Ca2 Hf7 O16 in R-3, hafnium-site vacancy (VHf), 18f site, fractional coordinates 0.0, 0.37, 0.89 / r²SCAN with HSE06 band edges / unpaired-electron count n<sub>unp</sub> at a net charge of +4 0.00 / unpaired-electron count n<sub>unp</sub> at a net charge of +1 1 / unpaired-electron count n<sub>unp</sub> at a net charge of 0 2 / unpaired-electron count n<sub>unp</sub> at a net charge of -3 1 / unpaired-electron count n<sub>unp</sub> at a net charge of -4 0.00
Al1 C1 O1 Sc1 in P6<sub>3</sub>mc, substitutional chromium impurity at the scandium site (CrSc) / r²SCAN with HSE06 band edges (remark: further charges may be stable) / unpaired-electron count n<sub>unp</sub> at a net charge of 0 3
Ba1 Ca2 Mg1 O8 Si2 in P-3, silicon-site vacancy (VSi) / r²SCAN with HSE06 band edges / unpaired-electron count n<sub>unp</sub> at a net charge of -4 0.00
S3 Si1 Tl2 in P-1, sulfur antisite on the silicon site (SSi) / r²SCAN+rVV10 with HSE06 band edges / unpaired-electron count n<sub>unp</sub> at a net charge of 0 0.00 / unpaired-electron count n<sub>unp</sub> at a net charge of -1 1 / unpaired-electron count n<sub>unp</sub> at a net charge of -2 0.00 / unpaired-electron count n<sub>unp</sub> at a net charge of -4 0.00
O4 Sn1 Ti1 in Cm, substitutional fluorine impurity at the oxygen site (FO), 2a (0.12, 0, 0.78) / r²SCAN with HSE06 band edges (remark: further charges may be stable) / unpaired-electron count n<sub>unp</sub> at a net charge of +1 0.00 / unpaired-electron count n<sub>unp</sub> at a net charge of 0 1
γ-Mg<sub>2</sub>GeO<sub>4</sub>, oxygen-site vacancy (VO) / r²SCAN with HSE06 band edges (remark: further charges may be stable) / unpaired-electron count n<sub>unp</sub> at a net charge of +2 0.00 / unpaired-electron count n<sub>unp</sub> at a net charge of +1 1 / unpaired-electron count n<sub>unp</sub> at a net charge of 0 0.00
B1 O12 S3 Y1 in C2/c, substitutional magnesium impurity at the yttrium site (MgY) / r²SCAN with HSE06 band edges (remark: further charges may be stable) / unpaired-electron count n<sub>unp</sub> at a net charge of 0 1 / unpaired-electron count n<sub>unp</sub> at a net charge of -1 0.00
O6 Rh1 Sb1 Sr2 in P2<sub>1</sub>/c, rhodium antisite on the strontium site (RhSr) / r²SCAN with HSE06 band edges / unpaired-electron count n<sub>unp</sub> at a net charge of +1 0.00 / unpaired-electron count n<sub>unp</sub> at a net charge of 0 1
ordered Hg<sub>0.25</sub>Cd<sub>0.75</sub>Te in P-4m2, tellurium antisite on the cadmium site (TeCd), 2f position, fractional coordinates 0.5, 0.5, 0.25 / r²SCAN+rVV10 with HSE06 band edges (remark: further charges may be stable) / unpaired-electron count n<sub>unp</sub> at a net charge of +2 0.00 / unpaired-electron count n<sub>unp</sub> at a net charge of +1 1 / unpaired-electron count n<sub>unp</sub> at a net charge of 0 0.00 / unpaired-electron count n<sub>unp</sub> at a net charge of -2 0.00
F5 Sr1 Y1 in C2/c, fluorine-site vacancy (VF), 8f site, fractional coordinates 0.24, 0.46, 0.6 / r²SCAN with HSE06 band edges (remark: further charges may be stable) / unpaired-electron count n<sub>unp</sub> at a net charge of +1 0.00 / unpaired-electron count n<sub>unp</sub> at a net charge of 0 1 / unpaired-electron count n<sub>unp</sub> at a net charge of -1 0.00
beta-Li3PO4 in Pmn21, interstitial O / r²SCAN with HSE06 band edges / unpaired-electron count n<sub>unp</sub> at a net charge of +1 1 / unpaired-electron count n<sub>unp</sub> at a net charge of 0 0.00 / unpaired-electron count n<sub>unp</sub> at a net charge of -1 1 / unpaired-electron count n<sub>unp</sub> at a net charge of -2 0.00
aragonite (CaCO<sub>3</sub>), lithium at an interstitial site (Li<sub>i</sub>) / r²SCAN with HSE06 band edges / unpaired-electron count n<sub>unp</sub> at a net charge of +1 0.00 / unpaired-electron count n<sub>unp</sub> at a net charge of 0 1
Ca2 O4 Sn1 in Imma, calcium antisite on the tin site (CaSn) / r²SCAN with HSE06 band edges (remark: further charges may be stable) / unpaired-electron count n<sub>unp</sub> at a net charge of -1 1 / unpaired-electron count n<sub>unp</sub> at a net charge of -2 0.00
La2ZnPdO6 in P21/c, La vacancy / r²SCAN with HSE06 band edges / unpaired-electron count n<sub>unp</sub> at a net charge of 0 1 / unpaired-electron count n<sub>unp</sub> at a net charge of -1 0.00 / unpaired-electron count n<sub>unp</sub> at a net charge of -2 1 / unpaired-electron count n<sub>unp</sub> at a net charge of -3 0.00
wurtz-kesterite Ag<sub>2</sub>CdSnS<sub>4</sub>, substitutional chromium impurity at the tin site (CrSn) / r²SCAN+rVV10 with HSE06 band edges / unpaired-electron count n<sub>unp</sub> at a net charge of +1 1 / unpaired-electron count n<sub>unp</sub> at a net charge of 0 2 / unpaired-electron count n<sub>unp</sub> at a net charge of -1 3
Ag2 Ba1 F2 Sr1 Te2 in P4mm, substitutional lanthanum impurity at the barium site (LaBa) / r²SCAN with HSE06 band edges (remark: further charges may be stable) / unpaired-electron count n<sub>unp</sub> at a net charge of +1 0.00 / unpaired-electron count n<sub>unp</sub> at a net charge of 0 1
Au1 Cu1 In2 S4 in Fmm2, substitutional chromium impurity at the copper site (CrCu) / r²SCAN with HSE06 band edges / unpaired-electron count n<sub>unp</sub> at a net charge of +2 3 / unpaired-electron count n<sub>unp</sub> at a net charge of +1 4 / unpaired-electron count n<sub>unp</sub> at a net charge of 0 5
Al1 Ba1 F1 O4 Sr2 in I4/mcm, substitutional magnesium impurity at the aluminum site (MgAl) / r²SCAN with HSE06 band edges (remark: further charges may be stable) / unpaired-electron count n<sub>unp</sub> at a net charge of 0 1 / unpaired-electron count n<sub>unp</sub> at a net charge of -1 0.00
lakargiite (CaZrO<sub>3</sub>), substitutional aluminum impurity at the zirconium site (AlZr) / r²SCAN with HSE06 band edges (remark: further charges may be stable) / unpaired-electron count n<sub>unp</sub> at a net charge of +3 0.00 / unpaired-electron count n<sub>unp</sub> at a net charge of 0 1 / unpaired-electron count n<sub>unp</sub> at a net charge of -1 0.00
Ga1 La3 Se7 Zn1 in P6<sub>3</sub>, substitutional magnesium impurity at the lanthanum site (MgLa) / r²SCAN+rVV10 with HSE06 band edges (remark: further charges may be stable) / unpaired-electron count n<sub>unp</sub> at a net charge of 0 1 / unpaired-electron count n<sub>unp</sub> at a net charge of -1 0.00
Ca4 N4 Si1 in P2<sub>1</sub>/c, silicon antisite on the nitrogen site (SiN), 4e site (0.4, 0.53, 0.6) / r²SCAN with HSE06 band edges (remark: further charges may be stable) / unpaired-electron count n<sub>unp</sub> at a net charge of +2 1 / unpaired-electron count n<sub>unp</sub> at a net charge of +1 0.00 / unpaired-electron count n<sub>unp</sub> at a net charge of 0 1 / unpaired-electron count n<sub>unp</sub> at a net charge of -1 0.00
Ca1 O6 Te1 Ti1 in P312, substitutional antimony impurity at the tellurium site (SbTe) / r²SCAN with HSE06 band edges (remark: further charges may be stable) / unpaired-electron count n<sub>unp</sub> at a net charge of 0 1 / unpaired-electron count n<sub>unp</sub> at a net charge of -1 0.00
O9 P2 Sr2 Ti1 in Cc, substitutional niobium impurity at the titanium site (NbTi) / r²SCAN with HSE06 band edges (remark: further charges may be stable) / unpaired-electron count n<sub>unp</sub> at a net charge of +1 0.00 / unpaired-electron count n<sub>unp</sub> at a net charge of 0 1
Cl6 Cs2 Ge1 in Fm-3m, cesium-site vacancy (VCs) / r²SCAN+rVV10 with HSE06 band edges / unpaired-electron count n<sub>unp</sub> at a net charge of +2 1 / unpaired-electron count n<sub>unp</sub> at a net charge of +1 0.00 / unpaired-electron count n<sub>unp</sub> at a net charge of 0 1 / unpaired-electron count n<sub>unp</sub> at a net charge of -1 0.00